{"formula": "zinc telluride", "case": "Al_Zn–Cl_Te complex", "xc": "HSE06", "remark": "Al_Zn–Cl_Te(-2) can rearrange into a lower defect; the host may rearrange around Al_Zn–Cl_Te(-2); Al_Zn–Cl_Te can rearrange into a lower defect; the host may rearrange around Cl_Te(-1)", "pairing energy (EF at the CBM, positive means attraction) [eV]": 0.84}
{"formula": "m-hafnium oxide", "case": "In_Hf–v_O complex", "xc": "HSE06", "pairing energy (EF at midgap, positive means attraction) [eV]": 1.04, "pairing energy (EF at the CBM, positive means attraction) [eV]": 1.48, "pairing energy (neutral defects, positive means attraction) [eV]": 4.34}
{"formula": "zinc oxide", "case": "Mg_Zn–S_O complex", "xc": "HSE06", "pairing energy (EF at midgap, positive means attraction) [eV]": -0.31, "pairing energy (EF at the CBM, positive means attraction) [eV]": -0.31, "pairing energy (neutral defects, positive means attraction) [eV]": -0.31}
{"formula": "α-quartz silica", "sg": "P3221, No. 154", "case": "C_O–N_O complex", "xc": "PBE0", "remark": "C_O–N_O(-3) may not be converged", "pairing energy ((C_O-N_O)′′′ from C_O′′ + N_O′, positive means attraction) [eV]": -1.28}
{"formula": "tetragonal rutile tin dioxide", "case": "In_Sn–Zn_Sn complex", "xc": "r2SCAN", "remark": "the host may rearrange around In_Sn–Zn_Sn(-1)", "pairing energy ((In_Sn-Zn_Sn)′ from In_Sn′ + Zn_Sn×, positive means attraction) [eV]": 0.08}
{"formula": "zinc-blende SiGe", "case": "C_Si–v_Si complex, atomically ordered alloy", "xc": "HSE06", "remark": "C_Si–v_Si(-2) can rearrange into a lower defect; C_Si–v_Si can rearrange into a lower defect; C_Si(0) can rearrange into a lower defect", "pairing energy (EF at the CBM, positive means attraction) [eV]": 0.17}
{"formula": "HZO", "sg": "Pc, No. 7", "case": "Si_Hf–Sr_Hf complex, atomically ordered alloy", "xc": "HSE06", "remark": "the host may rearrange around Si_Hf–Sr_Hf(0)", "pairing energy ((Si_Hf-Sr_Hf)× from Si_Hf× + Sr_Hf×, positive means attraction) [eV]": 1.69}
{"formula": "zinc-blende GaAs", "sg": "F-43m", "case": "Se on As's site next to Te on As's site", "xc": "r2SCAN", "pairing energy ((Se_As-Te_As)•• from Se_As• + Te_As•, positive means attraction) [eV]": -0.27}
{"formula": "silicon", "case": "Au_Si–Fe_i complex", "xc": "HSE06", "pairing energy ((Au_Si-Fe_i)• from Au_Si× + Fe_i•, positive means attraction) [eV]": 0.81, "pairing energy ((Au_Si-Fe_i)× from Au_Si′ + Fe_i•, positive means attraction) [eV]": 1.06, "pairing energy ((Au_Si-Fe_i)′ from Au_Si′ + Fe_i×, positive means attraction) [eV]": 1.02}
{"formula": "molybdenite (molybdenum disulfide)", "sg": "P63/mmc, No. 194", "case": "Cl_S–v_S complex", "xc": "HSE06", "pairing energy ((Cl_S-v_S)× from Cl_S• + v_S′, positive means attraction) [eV]": 0.56, "pairing energy ((Cl_S-v_S)′ from Cl_S× + v_S′, positive means attraction) [eV]": 0.56}
{"formula": "hexagonal lanthanum oxide", "case": "Al_La–Sr_La complex", "xc": "PBE0", "pairing energy ((Al_La-Sr_La)× from Al_La• + Sr_La′, positive means attraction) [eV]": 0.27, "pairing energy ((Al_La-Sr_La)′ from Al_La× + Sr_La′, positive means attraction) [eV]": 0.14}
{"formula": "cadmium telluride", "case": "Ag_Cd–P_Te complex", "xc": "HSE06", "remark": "the host may rearrange around P_Te(+1)", "pairing energy ((Ag_Cd-P_Te)•• from Ag_Cd× + P_Te• + h⁺, positive means attraction) [eV]": 0.80}
{"formula": "baddeleyite (zirconia)", "case": "N_O–Si_Zr complex", "xc": "r2SCAN", "remark": "N_O–Si_Zr(+4) has rearranged away from the named sites", "pairing energy ((N_O-Si_Zr)•••• from N_O•••• + Si_Zr×, positive means attraction) [eV]": 2.19}
{"formula": "InGaZnO4", "sg": "P2/m", "case": "Mg on Zn's site next to interstitial F, an ordered alloy", "xc": "PBE0", "remark": "Mg_Zn–F_i(+1) can rearrange into a lower defect; Mg_Zn–F_i can rearrange into a lower defect; the host may rearrange around Mg_Zn–F_i(+1); F_i(+1) can rearrange into a lower defect; F_i can rearrange into a lower defect", "pairing energy ((Mg_Zn-F_i)• from Mg_Zn× + F_i•, positive means attraction) [eV]": 0.30}
{"formula": "aluminum nitride", "case": "Zr_Al–H_i complex", "xc": "HSE06", "pairing energy (EF at the VBM, positive means attraction) [eV]": -0.33, "pairing energy (EF at midgap, positive means attraction) [eV]": 0.45, "pairing energy (EF at the CBM, positive means attraction) [eV]": 0.44, "pairing energy (neutral defects, positive means attraction) [eV]": 3.52}
{"formula": "beta-silicon carbide", "case": "B_Si–B_Si complex", "xc": "HSE06", "pairing energy ((B_Si-B_Si)× from B_Si× + B_Si×, positive means attraction) [eV]": 0.90, "pairing energy ((B_Si-B_Si)′ from B_Si′ + B_Si×, positive means attraction) [eV]": 0.25, "pairing energy ((B_Si-B_Si)′′ from B_Si′ + B_Si′, positive means attraction) [eV]": -0.54}
{"formula": "alpha-SnO", "sg": "P4/nmm", "case": "K on Sn's site next to K on Sn's site", "xc": "r2SCAN", "pairing energy ((K_Sn-K_Sn)′′ from K_Sn′ + K_Sn′, positive means attraction) [eV]": -0.23}
{"formula": "alpha-quartz germanium dioxide", "case": "P_Ge–Si_Ge complex", "xc": "r2SCAN", "remark": "P_Ge–Si_Ge(-1) has rearranged away from the named sites; the host may rearrange around P_Ge–Si_Ge(-1); the host may rearrange around P_Ge(-1)", "pairing energy ((P_Ge-Si_Ge)′ from P_Ge′ + Si_Ge×, positive means attraction) [eV]": 0.01}
{"formula": "C-type yttrium oxide", "case": "Hf_Y–v_Y complex", "xc": "PBE0", "pairing energy ((Hf_Y-v_Y)′′ from Hf_Y• + v_Y′′′, positive means attraction) [eV]": 1.05}
{"formula": "beta-silicon nitride", "case": "Hf_Si–O_N complex", "xc": "HSE06", "pairing energy (EF at the VBM, positive means attraction) [eV]": 0.71, "pairing energy (EF at midgap, positive means attraction) [eV]": 0.71}
{"formula": "fluorite calcium fluoride", "case": "v_Ca–v_Ca complex", "xc": "PBE0", "remark": "the host may rearrange around v_Ca–v_Ca(-1); the host may rearrange around v_Ca(0)", "pairing energy ((v_Ca-v_Ca)′ from v_Ca′ + v_Ca×, positive means attraction) [eV]": 1.41}
{"formula": "aluminum arsenide", "case": "O_As–O_As complex", "xc": "HSE06", "pairing energy (EF at the VBM, positive means attraction) [eV]": 0.06}
{"formula": "carbon", "sg": "Fd-3m, No. 227", "case": "Sn_C–Sn_C complex", "xc": "HSE06", "remark": "Sn_C–Sn_C(0) may not be converged", "pairing energy (EF at midgap, positive means attraction) [eV]": -4.51, "pairing energy (neutral defects, positive means attraction) [eV]": -4.51}
{"formula": "α-alumina", "sg": "R-3c, No. 167", "case": "Cl_O–Mg_Al complex", "xc": "HSE06", "pairing energy (EF at the VBM, positive means attraction) [eV]": 1.00, "pairing energy (EF at midgap, positive means attraction) [eV]": 0.78, "pairing energy (neutral defects, positive means attraction) [eV]": 8.20}